First-principles data

| Formula | Symmetry | Functional | Result |
|---|---|---|---|
| YLaBa2S4 | P2/m, no. 10 | r2SCAN+rVV10 | plasma frequency 4.07 eV; rms Fermi velocity 6.78 ×10⁵ m/s; resistivity times mean free path 20.9 ×10⁻¹⁶ Ω m²; lowest plasma frequency 3.98 eV; highest plasma frequency 4.21 eV; resistivity times mean free path along best axis 19.6 ×10⁻¹⁶ Ω m² |
| RhCaAs2 | I4/mmm, no. 139 | r2SCAN meta-GGA | plasma frequency 4.92 eV; rms Fermi velocity 7.00 ×10⁵ m/s; resistivity times mean free path 17.2 ×10⁻¹⁶ Ω m²; lowest plasma frequency 1.52 eV; highest plasma frequency 5.92 eV; resistivity times mean free path along best axis 12.2 ×10⁻¹⁶ Ω m² |
| GaLa4PS2 | P2/m, no. 10 | r2SCAN+rVV10 | plasma frequency 2.01 eV; rms Fermi velocity 3.67 ×10⁵ m/s; resistivity times mean free path 47.7 ×10⁻¹⁶ Ω m²; lowest plasma frequency 1.93 eV; highest plasma frequency 2.15 eV; resistivity times mean free path along best axis 43.3 ×10⁻¹⁶ Ω m² |
| Cu2V3N | P4132, no. 213 | r2SCAN meta-GGA | plasma frequency 2.31 eV; rms Fermi velocity 1.62 ×10⁵ m/s; resistivity times mean free path 16.1 ×10⁻¹⁶ Ω m² |
| Zn3Ag2 | R-3m, no. 166 | r2SCAN meta-GGA | plasma frequency 8.27 eV; rms Fermi velocity 12.5 ×10⁵ m/s; resistivity times mean free path 9.52 ×10⁻¹⁶ Ω m²; lowest plasma frequency 8.06 eV; highest plasma frequency 8.68 eV; resistivity times mean free path along best axis 9.38 ×10⁻¹⁶ Ω m² |
| ZnAuPtNb | P4mm, no. 99 | r2SCAN meta-GGA | plasma frequency 5.41 eV; rms Fermi velocity 6.05 ×10⁵ m/s; resistivity times mean free path 10.8 ×10⁻¹⁶ Ω m²; lowest plasma frequency 4.04 eV; highest plasma frequency 5.98 eV; resistivity times mean free path along best axis 9.32 ×10⁻¹⁶ Ω m² |
| Zn6PdBa2 | P-3m1, no. 164 | r2SCAN meta-GGA | plasma frequency 4.26 eV; rms Fermi velocity 5.28 ×10⁵ m/s; resistivity times mean free path 15.6 ×10⁻¹⁶ Ω m²; lowest plasma frequency 4.12 eV; highest plasma frequency 4.51 eV; resistivity times mean free path along best axis 13.6 ×10⁻¹⁶ Ω m² |
| LaCuAsP | Imm2 | r2SCAN meta-GGA | plasma frequency 2.74 eV; rms Fermi velocity 5.41 ×10⁵ m/s; resistivity times mean free path 36.4 ×10⁻¹⁶ Ω m²; lowest plasma frequency 2.44 eV; highest plasma frequency 2.91 eV; resistivity times mean free path along best axis 33.7 ×10⁻¹⁶ Ω m² |